Simulation summary

Formula, Space group, Case, Theory, Remark, Result
GaN, -, Mo_Ga, r2SCAN with HSE06 band edges, further charges may be stable, "E_ZPL (electron capture, initial charge +2) 1.80 eV; relaxation energy E_rel (electron capture, initial charge +2) 0.51 eV; ⟨ħω⟩ (e⁻ capture, initial q = +2) 79 meV; lower bound on the electron–phonon coupling strength (Huang–Rhys S) for electron capture at defect charge +2 6.5; classical electron capture barrier for charge state +2 0.81 eV; vertical emission energy for radiative electron capture by the +2 state 1.29 eV"
rhombohedral BiSc(BO3)2, R-3, Ni_Sc, r2SCAN with HSE06 band edges, -, "E_ZPL (electron capture, initial charge 0) 4.06 eV; relaxation energy E_rel (electron capture, initial charge 0) 1.05 eV; ⟨ħω⟩ (e⁻ capture, initial q = 0) 74 meV; lower bound on the electron–phonon coupling strength (Huang–Rhys S) for electron capture at defect charge 0 14.3; classical electron capture barrier for charge state 0 2.15 eV; vertical emission energy for radiative electron capture by the 0 state 3.01 eV"
ordered Hf0.5Zr0.5O2, P2_1, B_Zr, r2SCAN with HSE06 band edges, -, "E_ZPL (electron capture, initial charge 0) 4.40 eV; relaxation energy E_rel (electron capture, initial charge 0) 1.33 eV; ⟨ħω⟩ (e⁻ capture, initial q = 0) 59 meV; lower bound on the electron–phonon coupling strength (Huang–Rhys S) for electron capture at defect charge 0 22.7"
triclinic Bi4V2O11, P-1, H_i, r2SCAN with HSE06 band edges, -, "zero-phonon transition energy for hole capture by the q = 0 defect 2.18 eV; lattice relaxation energy for hole capture by the 0 charge state 0.79 eV; average phonon energy for hole capture in charge state 0 81 meV; classical activation barrier to radiationless hole capture at a centre of charge 0 0.62 eV; emission maximum assuming radiative hole capture by a center of charge 0 1.39 eV; PL FWHM (300 K, hole capture, initial charge 0) 0.62 eV"
orthorhombic BaF2, Pnma, "Cl_F, Wyck. 4c, x/a = 0.47, y/b = 0.25, z/c = 0.83", r2SCAN with HSE06 band edges, -, "E_ZPL (electron capture, initial charge +2) 7.50 eV; relaxation energy E_rel (electron capture, initial charge +2) 4.19 eV; vertical emission energy for radiative electron capture by the +2 state 3.31 eV; spectral width of the emission at T = 300 K (e⁻ capture, initial q = +2) 1.27 eV"
R-Nb2O5, -, Hf_Nb, r2SCAN with HSE06 band edges, -, "E_ZPL (electron capture, initial charge 0) 2.57 eV"
Dy2OS2, Pnma, O vacancy, r2SCAN with HSE06 band edges, further charges may be stable, zero-phonon transition energy for hole capture by the q = +1 defect 2.00 eV; lattice relaxation energy for hole capture by the +1 charge state 0.73 eV; average phonon energy for hole capture in charge state +1 29 meV; lower bound on the Huang–Rhys factor S for hole capture in charge state +1 24.8; classical activation barrier to radiationless hole capture at a centre of charge +1 0.56 eV; emission maximum assuming radiative hole capture by a center of charge +1 1.28 eV
monoclinic Y2O2(O2), C2/m, v_Y, r2SCAN with HSE06 band edges, further charges may be stable, "E_ZPL (electron capture, initial charge -2) 3.36 eV; relaxation energy E_rel (electron capture, initial charge -2) 1.34 eV; ⟨ħω⟩ (e⁻ capture, initial q = -2) 87 meV; lower bound on the electron–phonon coupling strength (Huang–Rhys S) for electron capture at defect charge -2 15.4; classical electron capture barrier for charge state -2 0.77 eV; vertical emission energy for radiative electron capture by the -2 state 2.03 eV"
monoclinic NaY(PO4)F, C2/m, "N_O, crystallographic position 8j, x/a = 0.19, y/b = 0.32, z/c = 0.65", r2SCAN with HSE06 band edges, -, "E_ZPL (electron capture, initial charge 0) 4.58 eV; relaxation energy E_rel (electron capture, initial charge 0) 1.55 eV; ⟨ħω⟩ (e⁻ capture, initial q = 0) 73 meV; lower bound on the electron–phonon coupling strength (Huang–Rhys S) for electron capture at defect charge 0 21.1; vertical emission energy for radiative electron capture by the 0 state 3.04 eV"
orthorhombic Ba2Y(CO3)2F3, Pbcn, "v_F, Wyck. 4c, x/a = 0, y/b = 0.1, z/c = 0.25", r2SCAN with HSE06 band edges, further charges may be stable, zero-phonon transition energy for hole capture by the q = 0 defect 5.29 eV; lattice relaxation energy for hole capture by the 0 charge state 1.16 eV; average phonon energy for hole capture in charge state 0 48 meV; lower bound on the Huang–Rhys factor S for hole capture in charge state 0 24.4; classical activation barrier to radiationless hole capture at a centre of charge 0 3.66 eV; emission maximum assuming radiative hole capture by a center of charge 0 4.13 eV
C12H12CdCl2N2O2, P-1, Cd vacancy, r2SCAN+rVV10 with HSE06 band edges, further charges may be stable, "zero-phonon transition energy for hole capture by the q = -2 defect 2.10 eV; lattice relaxation energy for hole capture by the -2 charge state 0.70 eV; emission maximum assuming radiative hole capture by a center of charge -2 1.40 eV; PL FWHM (300 K, hole capture, initial charge -2) 0.49 eV"
α-V2O5, Pmmn, "Va_O, reduced coordinates (0.25, 0.1, 0.49), position 4e", r2SCAN+rVV10 with HSE06 band edges, further charges may be stable, zero-phonon transition energy for hole capture by the q = +1 defect 2.47 eV; lattice relaxation energy for hole capture by the +1 charge state 0.62 eV; average phonon energy for hole capture in charge state +1 97 meV; lower bound on the Huang–Rhys factor S for hole capture in charge state +1 6.4; classical activation barrier to radiationless hole capture at a centre of charge +1 1.40 eV; emission maximum assuming radiative hole capture by a center of charge +1 1.86 eV
monoclinic ordered BeGeAs1.5P0.5, C2, v_Ge, r2SCAN with HSE06 band edges, further charges may be stable, "E_ZPL (electron capture, initial charge +1) 1.16 eV; relaxation energy E_rel (electron capture, initial charge +1) 0.37 eV; ⟨ħω⟩ (e⁻ capture, initial q = +1) 27 meV; lower bound on the electron–phonon coupling strength (Huang–Rhys S) for electron capture at defect charge +1 13.9; classical electron capture barrier for charge state +1 0.42 eV; vertical emission energy for radiative electron capture by the +1 state 0.79 eV"
IrSbP, P21/c, Ir vacancy, r2SCAN with HSE06 band edges, further charges may be stable, zero-phonon transition energy for hole capture by the q = -1 defect 0.77 eV; lattice relaxation energy for hole capture by the -1 charge state 0.11 eV; average phonon energy for hole capture in charge state -1 26 meV; lower bound on the Huang–Rhys factor S for hole capture in charge state -1 4.3; classical activation barrier to radiationless hole capture at a centre of charge -1 0.96 eV; emission maximum assuming radiative hole capture by a center of charge -1 0.66 eV
triclinic La3Mo4O16F, P-1, S_F, r2SCAN with HSE06 band edges, further charges may be stable, zero-phonon transition energy for hole capture by the q = -1 defect 2.89 eV; lattice relaxation energy for hole capture by the -1 charge state 0.88 eV; average phonon energy for hole capture in charge state -1 51 meV; lower bound on the Huang–Rhys factor S for hole capture in charge state -1 17.3; emission maximum assuming radiative hole capture by a center of charge -1 2.01 eV
geikielite (MgTiO3), R-3, Mg on Ti's site, r2SCAN with HSE06 band edges, -, "E_ZPL (electron capture, initial charge -1) 3.45 eV; relaxation energy E_rel (electron capture, initial charge -1) 1.24 eV; ⟨ħω⟩ (e⁻ capture, initial q = -1) 60 meV; lower bound on the electron–phonon coupling strength (Huang–Rhys S) for electron capture at defect charge -1 20.8; classical electron capture barrier for charge state -1 0.98 eV; vertical emission energy for radiative electron capture by the -1 state 2.21 eV"
monoclinic SrGa2O4, P2_1/c, "F_O, reduced coordinates (0.19, 0.72, 0.42), position 4e", r2SCAN with HSE06 band edges, -, zero-phonon transition energy for hole capture by the q = 0 defect 3.75 eV; lattice relaxation energy for hole capture by the 0 charge state 2.08 eV; average phonon energy for hole capture in charge state 0 39 meV; lower bound on the Huang–Rhys factor S for hole capture in charge state 0 53.6; classical activation barrier to radiationless hole capture at a centre of charge 0 0.34 eV; emission maximum assuming radiative hole capture by a center of charge 0 1.67 eV
orthorhombic AgZnPS4, Pna2_1, Sr_Ag, r2SCAN with HSE06 band edges, -, zero-phonon transition energy for hole capture by the q = -1 defect 2.30 eV; lattice relaxation energy for hole capture by the -1 charge state 0.69 eV; average phonon energy for hole capture in charge state -1 23 meV; lower bound on the Huang–Rhys factor S for hole capture in charge state -1 29.9; classical activation barrier to radiationless hole capture at a centre of charge -1 0.94 eV; emission maximum assuming radiative hole capture by a center of charge -1 1.61 eV
rhombohedral AgTaO3, R-3c, O_i, r2SCAN with HSE06 band edges, -, "E_ZPL (electron capture, initial charge -1) 1.75 eV; relaxation energy E_rel (electron capture, initial charge -1) 0.61 eV; vertical emission energy for radiative electron capture by the -1 state 1.14 eV; spectral width of the emission at T = 300 K (e⁻ capture, initial q = -1) 0.47 eV"
Hf2N2S, P-3m1, Fe on Hf's site, r2SCAN with HSE06 band edges, further charges may be stable, "E_ZPL (electron capture, initial charge 0) 1.48 eV; relaxation energy E_rel (electron capture, initial charge 0) 0.56 eV; ⟨ħω⟩ (e⁻ capture, initial q = 0) 73 meV; lower bound on the electron–phonon coupling strength (Huang–Rhys S) for electron capture at defect charge 0 7.6; classical electron capture barrier for charge state 0 0.38 eV; vertical emission energy for radiative electron capture by the 0 state 0.92 eV"
Bi6HfO8(PO4)2, C2, interstitial Hf, r2SCAN with HSE06 band edges, further charges may be stable, zero-phonon transition energy for hole capture by the q = +3 defect 2.08 eV; lattice relaxation energy for hole capture by the +3 charge state 1.26 eV; average phonon energy for hole capture in charge state +3 32 meV; lower bound on the Huang–Rhys factor S for hole capture in charge state +3 38.8; classical activation barrier to radiationless hole capture at a centre of charge +3 0.13 eV; emission maximum assuming radiative hole capture by a center of charge +3 0.82 eV
trigonal AlSnSbO6, P-31c, Mn_Sn, r2SCAN with HSE06 band edges, further charges may be stable, zero-phonon transition energy for hole capture by the q = -1 defect 2.50 eV; lattice relaxation energy for hole capture by the -1 charge state 0.96 eV; average phonon energy for hole capture in charge state -1 69 meV; lower bound on the Huang–Rhys factor S for hole capture in charge state -1 13.9; classical activation barrier to radiationless hole capture at a centre of charge -1 0.62 eV; emission maximum assuming radiative hole capture by a center of charge -1 1.54 eV
cubic diamond (C), -, Ir_C, DD-RSH-CAM, -, "zero-phonon transition energy for hole capture by the q = 0 defect 3.37 eV; lattice relaxation energy for hole capture by the 0 charge state 0.31 eV; average phonon energy for hole capture in charge state 0 96 meV; classical activation barrier to radiationless hole capture at a centre of charge 0 7.46 eV; emission maximum assuming radiative hole capture by a center of charge 0 3.06 eV; PL FWHM (300 K, hole capture, initial charge 0) 0.42 eV"
rhombohedral Sc2(CN2)3, R-3c, Sc_i, r2SCAN with HSE06 band edges, further charges may be stable, zero-phonon transition energy for hole capture by the q = +2 defect 2.71 eV; lattice relaxation energy for hole capture by the +2 charge state 0.55 eV; average phonon energy for hole capture in charge state +2 90 meV; lower bound on the Huang–Rhys factor S for hole capture in charge state +2 6.2; emission maximum assuming radiative hole capture by a center of charge +2 2.16 eV
SrWO4, P4/nbm, C on O's site, r2SCAN with HSE06 band edges, -, "E_ZPL (electron capture, initial charge +1) 2.77 eV; relaxation energy E_rel (electron capture, initial charge +1) 1.01 eV; ⟨ħω⟩ (e⁻ capture, initial q = +1) 76 meV; lower bound on the electron–phonon coupling strength (Huang–Rhys S) for electron capture at defect charge +1 13.3; classical electron capture barrier for charge state +1 0.76 eV; vertical emission energy for radiative electron capture by the +1 state 1.75 eV"
triclinic K4SnO4, P-1, "F_O, Wyckoff 2i, at 0.03 0.8 0.88 in direct coordinates", r2SCAN with HSE06 band edges, further charges may be stable, "zero-phonon transition energy for hole capture by the q = -1 defect 3.13 eV; lattice relaxation energy for hole capture by the -1 charge state 1.19 eV; emission maximum assuming radiative hole capture by a center of charge -1 1.94 eV; PL FWHM (300 K, hole capture, initial charge -1) 0.63 eV"
alpha-As2Te3, -, "v_As, Wyckoff 4i, at 0.12 0 0.44 in direct coordinates", r2SCAN+rVV10 with HSE06 band edges, "From another starting structure this defect rearranged the whole cell, so a lower form exists, its energies are upper limits, and its levels may be wrong", "E_ZPL (electron capture, initial charge -2) 0.58 eV"
orthorhombic Mg2GeSe4, Pnma, "v_Mg, Wyck. 4c, x/a = 0.23, y/b = 0.25, z/c = 0.5", r2SCAN with HSE06 band edges, further charges may be stable, "E_ZPL (electron capture, initial charge -1) 1.44 eV; relaxation energy E_rel (electron capture, initial charge -1) 0.40 eV; ⟨ħω⟩ (e⁻ capture, initial q = -1) 26 meV; lower bound on the electron–phonon coupling strength (Huang–Rhys S) for electron capture at defect charge -1 15.7; classical electron capture barrier for charge state -1 0.67 eV; vertical emission energy for radiative electron capture by the -1 state 1.04 eV"
hexagonal Tb3WO6(BO3), P6_3, Tb_W, r2SCAN with HSE06 band edges, -, "E_ZPL (electron capture, initial charge -2) 2.87 eV; relaxation energy E_rel (electron capture, initial charge -2) 1.17 eV; ⟨ħω⟩ (e⁻ capture, initial q = -2) 47 meV; lower bound on the electron–phonon coupling strength (Huang–Rhys S) for electron capture at defect charge -2 24.7; classical electron capture barrier for charge state -2 0.61 eV; vertical emission energy for radiative electron capture by the -2 state 1.70 eV"
ferroelectric orthorhombic HfO2, -, Ni_i, r2SCAN with HSE06 band edges, further charges may be stable, "E_ZPL (electron capture, initial charge +2) 3.48 eV; relaxation energy E_rel (electron capture, initial charge +2) 1.68 eV; vertical emission energy for radiative electron capture by the +2 state 1.79 eV; spectral width of the emission at T = 300 K (e⁻ capture, initial q = +2) 0.78 eV"
tetragonal ordered MgTe0.25Se0.5S0.25, P-4m2, N_S, r2SCAN+rVV10 with HSE06 band edges, further charges may be stable, "E_ZPL (electron capture, initial charge 0) 2.25 eV; relaxation energy E_rel (electron capture, initial charge 0) 0.66 eV; ⟨ħω⟩ (e⁻ capture, initial q = 0) 38 meV; lower bound on the electron–phonon coupling strength (Huang–Rhys S) for electron capture at defect charge 0 17.4; classical electron capture barrier for charge state 0 0.96 eV; vertical emission energy for radiative electron capture by the 0 state 1.59 eV"
triclinic Rb2In2(Te4O10)(TeO3)2, P-1, "Te_In, crystallographic site 1f, (x, y, z) = (0.5, 0, 0.5)", r2SCAN with HSE06 band edges, further charges may be stable, "E_ZPL (electron capture, initial charge +3) 2.59 eV; relaxation energy E_rel (electron capture, initial charge +3) 1.18 eV; ⟨ħω⟩ (e⁻ capture, initial q = +3) 60 meV; lower bound on the electron–phonon coupling strength (Huang–Rhys S) for electron capture at defect charge +3 19.9; classical electron capture barrier for charge state +3 0.42 eV; vertical emission energy for radiative electron capture by the +3 state 1.41 eV"